Computed values

DFT-r2SCAN gives intermetallic LaAl₂ (Imma) a Vzz(Al) of 1.30 ×10²¹ V/m², an Al quadrupolar asymmetry parameter ηQ of 0.03, an Al NQCC (absolute value) of 4.61 MHz and an Al NQR frequency ν_NQR (highest line) of 1.38 MHz.
r2SCAN+rVV10 predicts that Y₅Ru₂Te₂ (yttrium ruthenium telluride) (Cmcm) has a Vzz(Te) of 5.54 ×10²¹ V/m² and a Te quadrupolar asymmetry parameter ηQ of 0.73.
DFT-r2SCAN gives intermetallic Nb₄WRh (P2/m) a Vzz(W) of 9.38 ×10²¹ V/m², a W quadrupolar asymmetry parameter ηQ of 0.62, a Vzz(Rh) of 6.04 ×10²¹ V/m² and a Rh quadrupolar asymmetry parameter ηQ of 0.95.
r2SCAN+rVV10 gives Tl₂PtCl₆ (thallium platinum chloride) (Fm-3m) a Vzz(Tl) of 0.00 ×10²¹ V/m², a Vzz(Pt) of 0.00 ×10²¹ V/m², a Vzz(Cl) of 25.8 ×10²¹ V/m², a Cl quadrupolar asymmetry parameter ηQ of 0.00, a Cl NQCC (absolute value) of 51.0 MHz and a Cl NQR frequency ν_NQR (highest line) of 25.5 MHz.